DFT results

At the r²SCAN level, Ac₄Be₃O₉ (P2₁2₁2₁) shows a calculated Eg of 4.46 eV.
According to r²SCAN, Al₂In₃N₅ (Imm2) has a calculated Eg of 1.11 eV. Experimentally, Al0.40In0.60N (alloy, P63mc) has an optical gap of 2.3 eV (film, 298 K, apparent gap, high residual carrier concentration, optical transmittance).
According to rVV10, GaB₅N₄P₂ (P6̄m2) has a calculated Eg of 0.60 eV.
According to GGA-PBEsol, the (100) LaPdNiSb₂ surface (P4/nmm) (6.8 Å film) has a calculated Eg of 0.00 eV.